Simulation summary

DFT (r2SCAN) predicts that BeZnSi2As4 (I-4) (remark: no self-trapped carrier was found) has a hole self-trapping energy of 0.00 eV.